Calculated properties

[DFT-r2SCAN] NiPS (Pca21, #29): average QTAIM charge of Ni = 0.47 e, average QTAIM charge of P = 0.19 e, average QTAIM charge of S = -0.66 e
[r2SCAN+rVV10] BaPd2SnBi (P21/m): average QTAIM charge of Ba = 1.29 e, average QTAIM charge of Pd = -0.73 e, average QTAIM charge of Sn = 0.24 e, average QTAIM charge of Bi = -0.06 e
[DFT-r2SCAN] RuZr3 (Immm, #71): average QTAIM charge of Zr = 0.72 e, average QTAIM charge of Ru = -2.15 e
[DFT-r2SCAN] WAcO4Br (C2/m, #12): average QTAIM charge of Ac = 2.38 e, average QTAIM charge of W = 2.98 e, average QTAIM charge of O = -1.15 e, average QTAIM charge of Br = -0.75 e
[DFT-r2SCAN] Sr5GaGe2 (I4/mcm): average QTAIM charge of Sr = 1.23 e, average QTAIM charge of Ga = -2.38 e, average QTAIM charge of Ge = -1.88 e
[DFT-r2SCAN] Zr6CO (R32): average QTAIM charge of Zr = 0.65 e, average QTAIM charge of C = -2.36 e, average QTAIM charge of O = -1.51 e
[DFT-r2SCAN] ZnSc3N (Cmmm, #65): average QTAIM charge of Sc = 1.38 e, average QTAIM charge of Zn = -2.06 e, average QTAIM charge of N = -2.06 e
[r2SCAN+U] TiFeSr2O6 (P4/mmm, #123): average QTAIM charge of Sr = 1.63 e, average QTAIM charge of Fe = 1.97 e, average QTAIM charge of Ti = 2.37 e, average QTAIM charge of O = -1.27 e
[r2SCAN+rVV10] C8H20ClLiO8 (C2/c): average QTAIM charge of Li = 0.91 e, average QTAIM charge of H = 0.04 e, average QTAIM charge of C = 0.48 e, average QTAIM charge of O = -1.10 e, average QTAIM charge of Cl = 3.27 e
[DFT-r2SCAN] AlCeSi2 (P-3m1, #164): average QTAIM charge of Ce = 1.38 e, average QTAIM charge of Al = 1.83 e, average QTAIM charge of Si = -1.61 e
[r2SCAN+rVV10] C12H17ClFNO (P21, #4): average QTAIM charge of C = 0.12 e, average QTAIM charge of H = 0.13 e, average QTAIM charge of O = -1.19 e, average QTAIM charge of N = -1.11 e, average QTAIM charge of Cl = -0.77 e, average QTAIM charge of F = -0.70 e
[DFT-r2SCAN] In2ScLa3 (Cmmm, #65): average QTAIM charge of La = 0.92 e, average QTAIM charge of Sc = 0.62 e, average QTAIM charge of In = -1.69 e
[DFT-r2SCAN] NiAu3As8 (R-3): average QTAIM charge of Ni = 0.14 e, average QTAIM charge of Au = -0.25 e, average QTAIM charge of As = 0.08 e
[DFT-r2SCAN] SrAuZn2Si (I4mm): average QTAIM charge of Sr = 1.41 e, average QTAIM charge of Au = -1.18 e, average QTAIM charge of Zn = 0.18 e, average QTAIM charge of Si = -0.57 e
[DFT-r2SCAN] Sn2GaMg (Cmmm, #65): average QTAIM charge of Mg = 1.51 e, average QTAIM charge of Ga = -0.13 e, average QTAIM charge of Sn = -0.69 e
[DFT-r2SCAN] WNi3Rh4 (Pmma): average QTAIM charge of W = 1.06 e, average QTAIM charge of Ni = 0.12 e, average QTAIM charge of Rh = -0.35 e
[r2SCAN+rVV10] C16H12Cl4N2 (P21/c, #14): average QTAIM charge of C = 0.16 e, average QTAIM charge of H = 0.07 e, average QTAIM charge of N = -1.25 e, average QTAIM charge of Cl = -0.23 e
[r2SCAN+rVV10] C14H10Cl2N4 (C2/c, #15): average QTAIM charge of C = 0.17 e, average QTAIM charge of H = 0.15 e, average QTAIM charge of N = -0.85 e, average QTAIM charge of Cl = -0.24 e
[r2SCAN+U] NbZrMnO6 (P42nm, #102): average QTAIM charge of Mn = 1.90 e, average QTAIM charge of Zr = 2.70 e, average QTAIM charge of Nb = 2.89 e, average QTAIM charge of O = -1.25 e
[r2SCAN+rVV10] PbSbF7 (P-1, #2): average QTAIM charge of Pb = 1.67 e, average QTAIM charge of Sb = 3.41 e, average QTAIM charge of F = -0.73 e
[DFT-r2SCAN] GaPtGe (F-43m, #216): average QTAIM charge of Pt = -1.20 e, average QTAIM charge of Ga = 0.75 e, average QTAIM charge of Ge = 0.45 e
[DFT-r2SCAN] SnGa6Ag12 (R-3, #148): average QTAIM charge of Ag = -0.11 e, average QTAIM charge of Ga = 0.18 e, average QTAIM charge of Sn = 0.26 e
[DFT-r2SCAN] cation-ordered orthorhombic zinc titanium nitride: average QTAIM charge of Zn = 1.13 e, average QTAIM charge of Ti = 2.04 e, average QTAIM charge of N = -1.59 e
[r2SCAN+rVV10] Bi3Au8Ba3 (C2/m, #12): average QTAIM charge of Ba = 1.35 e, average QTAIM charge of Au = -0.57 e, average QTAIM charge of Bi = 0.17 e